r2SCAN+rVV10 run on Pm-3m ScPt(110)/P212121 As2O5(101) finished: minimum interfacial distance = 1.87 angstrom, interface dipole Δ = -1.89 eV
r2SCAN+rVV10 run on Fm-3m Co2FeAl(110)/Pn-3m SiC2N4(110) finished: minimum interfacial distance = 1.94 angstrom, interface dipole Δ = 0.756 eV
r2SCAN+rVV10 run on Fm-3m Cu(110)/I23 Bi12SiO20(110) finished: minimum interfacial distance = 1.92 angstrom, interface dipole Δ = 0.543 eV
r2SCAN+rVV10 run on P63/mmc Ta4AlC3(0001)/Cmcm BaPdS2(110) finished: minimum interfacial distance = 2.27 angstrom, interface dipole Δ = 1.08 eV
r2SCAN+rVV10 run on P63/mmc Cr2AlC(0001) on P63/m Ba4Ta2O9(0001) finished: minimum interfacial distance = 3.49 angstrom, interface dipole Δ = 1.30 eV
r2SCAN+rVV10 run on P63/mmc PdTe(10-10)/R-3m NaN3(01-12) finished: minimum interfacial distance = 3.32 angstrom, interface dipole Δ = 0.416 eV
r2SCAN+rVV10 run on Fd-3m YIr2(111) on C2/c SrAl4O7(100) finished: minimum interfacial distance = 2.14 angstrom
r2SCAN+rVV10 run on P6/mmm LaZn5(10-10)/I-42d CuAlTe2(001) finished: minimum interfacial distance = 2.49 angstrom, interface dipole Δ = -1.19 eV
r2SCAN+rVV10 run on Fm-3m Pt(111) on R3m Sb2TeSe2(0001) finished: minimum interfacial distance = 2.58 angstrom
r2SCAN+rVV10 run on P63/mmc Cd(10-10)/P21/c Ca3WO6(001) finished: minimum interfacial distance = 2.18 angstrom, interface dipole Δ = 1.94 eV
r2SCAN+rVV10 run on C2/m Ni3Sn4(100)/I41/amd TiO2(112) finished: minimum interfacial distance = 1.83 angstrom
r2SCAN+rVV10 run on Fm-3m Al(111)/R-3m RbNdS2(0001) finished: minimum interfacial distance = 3.77 angstrom, interface dipole Δ = 1.92 eV